Calculated properties

## Pd₃Cs₂Se₄ in Fmmm
r2SCAN results
unit-cell volume: 1065 Å³
number of formula units Z: 4

## Tl2Ba2CuO6 in I4/mmm
PBEsol results
unit-cell volume: 343.2 Å³
number of formula units Z: 2
volume per atom: 15.60 Å³